{"formula": "TaCu3", "sg": "Pm-3m", "xc": "EAM (force field)", "cell volume V [Å³]": 49.88, "number of atoms in the cell": 4}